DFT results

| Formula | Space group | Functional | Remark | Magnetic moment per formula unit [μB] |
|---|---|---|---|---|
| MgTa2Se4 | Pnnm | r2SCAN meta-GGA | - | 0.00 |
| cubic Ba2HfZrO6 | Fm-3m | HSE06 hybrid DFT | - | 0.00 |
| rhombohedral Li5N | R-3m | r2SCAN meta-GGA | - | 0.00 |
| tetragonal LuScCu4O8 | I-4 | HSE06 hybrid DFT | another spin order may be lower | 2.00 |
| orthorhombic KAc2CuSe4 | Cmcm | r²SCAN+rVV10 | - | 0.00 |
| monoclinic Er4CdS7 | Cm | r²SCAN+rVV10 | 4f moments left out | 0.00 |
| triclinic PbWTe3 | P-1 | DFT-LDA | - | 0.00 |
| monoclinic TcMn2Ga2Al10 | Cm | DFT (PBE) | another spin order may be lower | 1.5 |